We ran r2SCAN+rVV10 on Pm$\bar{3}$m SrTiO$_3$(110) on Fd$\bar{3}$m La$_2$Hf$_2$O$_7$(110) and found that its work of separation (WoS) is 1.03 J/m², its shortest interfacial contact distance is 2.01 Å and its interface dipole potential is 0.75 eV.

When Pnma MoO$_3$(100) on Cmce BaB$_2$Se$_6$(001) is calculated with r2SCAN+rVV10, the work of separation (WoS) is 0.185 J/m², the shortest interfacial contact distance is 2.85 Å and the interface dipole potential is 0.847 eV.

When Cmce LaOS(201) on R$\bar{3}$m AgScO$_2$(0001) is calculated with r2SCAN+rVV10, the work of separation (WoS) is 1.65 J/m², the shortest interfacial contact distance is 2.14 Å and the interface dipole potential is 0.73 eV.

When P-4m2 Ga2AsP(100) [zincblende (110)] on P213 RuSi(110) is calculated with r2SCAN+rVV10, the work of separation (WoS) is 1.93 J/m², the shortest interfacial contact distance is 2.28 Å and the interface dipole potential is -0.85 eV.

When Fm-3m LiH(100) on P63mc CdS(10-10) is calculated with r2SCAN+rVV10, the work of separation (WoS) is 0.447 J/m², the shortest interfacial contact distance is 1.92 Å and the interface dipole potential is -1.27 eV.

When F$\bar{4}$3m AlAs(110) on Fd$\bar{3}$m Co$_3$O$_4$(110) is calculated with r2SCAN+rVV10, the work of separation (WoS) is 2.00 J/m², the shortest interfacial contact distance is 1.78 Å and the interface dipole potential is 0.154 eV.

We ran r2SCAN+rVV10 on hexagonal BaNiO3 (10-10) grown on rhombohedral Fe2O3 (01-12) and found that its work of separation (WoS) is 0.92 J/m², its shortest interfacial contact distance is 2.04 Å and its interface dipole potential is -2.32 eV.

We ran r2SCAN+rVV10 on Fm$\bar{3}$m NaCl(110) on F$\bar{4}$3m SiGe(110) and found that its work of separation (WoS) is 0.68 J/m², its shortest interfacial contact distance is 2.46 Å and its interface dipole potential is -1.92 eV.